crystal & symmetry & method & result \\
\hline
Sr$_{2}$CrO$_{3}$Cl & P4/nmm & r2SCAN+U shifted to the HSE06 gap & refractive index extrapolated to infinite wavelength 1.92; high-frequency dielectric constant 3.67; index of refraction at 589 nm 1.95; Δn(λ → ∞) 0.008; birefringence (λ = 589 nm) 0.004; Abbe number (ν$_{d}$) 34 \\
Ba$_{2}$CeZrS$_{6}$ & P2$_{1}$/c & r2SCAN+rVV10 shifted to the HSE06 gap & refractive index extrapolated to infinite wavelength 2.59; high-frequency dielectric constant 6.72; index of refraction at 589 nm 2.97; Δn(λ → ∞) 0.011; birefringence (λ = 589 nm) 0.019; threshold energy for direct absorption of 1 per micrometer 2.43 eV \\